First-principles data

At the r²SCAN level, Li2IrAl2 [#166] shows a magnetic moment of 0.00 μB per atom.